Simulation summary

Crystal  Symmetry  Functional  Result
(100) Cu₂TaPdTe₄ surface  P4̄2m  DFT-r2SCAN  WF 4.58 eV
Ti₅N₂  C2/c  DFT-r2SCAN  Ti 3d partial density of states at the Fermi level per eV per Ti atom 0.67; N 2p partial density of states at the Fermi level per eV per N atom 0.051